Calculated properties

| crystal | symmetry | theory | remark | result |
|---|---|---|---|---|
| tetragonal V7Rh | I4/mmm, No. 139 | r2SCAN meta-GGA | - | cell volume (Z = 2) 210.7 Å³ |
| monoclinic MgCdS2 | Cm, No. 8 | PET-MAD-S 1.6 (machine-learned potential) | - | cell volume (16 atoms) 383.2 Å³; volume per atom 23.95 Å³ |
| rhombohedral Ba2CN2O | R-3m, No. 166 | r2SCAN meta-GGA | - | cell volume (hexagonal axes, 18 atoms) 367.2 Å³; volume per atom 20.40 Å³ |
| tetragonal LaRu2GeP | I4mm, No. 107 | mBEEF | - | cell volume 174.9 Å³; number of formula units Z 2 |
| Cu2MgSiSe3S | Pmn21 | r2SCAN+rVV10 | - | cell volume 333.0 Å³; number of atoms in the cell 16 |
| monoclinic Ga3AlN4 | Pm, No. 6 | PET-OMAD-S (machine-learned potential) | - | cell volume (8 atoms) 89.22 Å³ |
| orthorhombic SnSi5 | Imm2, No. 44 | DFT (PBEsol) | - | cell volume 264.9 Å³; number of atoms in the cell 12 |
| rhombohedral SnSe2 | R-3m, No. 166 | DFT-LDA | doubtful: it relaxed to a cell whose proportions differ from the given one's by over 8% | cell volume (hexagonal axes) 226.5 Å³; number of atoms in the cell 9 |
| monoclinic Si3GeO8 | C2/m, No. 12 | DFT-LDA | - | cell volume 194.2 Å³; number of formula units Z 2 |
| trigonal In2GaSc3N6 | P31m, No. 157 | DFT (PBE) | - | cell volume 173.4 Å³; number of formula units Z 1; volume per atom 14.45 Å³ |
| orthorhombic GdNi3IrB | Cmm2, No. 35 | r2SCAN meta-GGA | - | cell volume (Z = 4) 317.0 Å³ |
| PdAuIn8 | C222 | DFT (PBE) | - | cell volume (20 atoms) 504.0 Å³ |
| Na3HF2 | P-3m1 | HSE06 hybrid DFT | - | cell volume 77.14 Å³; number of atoms in the cell 6 |
| monoclinic Sr2IrZn | P2_1/m, No. 11 | DFT (PBEsol) | - | cell volume (8 atoms) 214.2 Å³ |
| monoclinic OsAg2CuO4 | P2/m, No. 10 | MACE-MPA-0 (machine-learned potential) | doubtful: it relaxed to a cell whose proportions differ from the given one's by over 8% | cell volume 107.5 Å³; number of atoms in the cell 8 |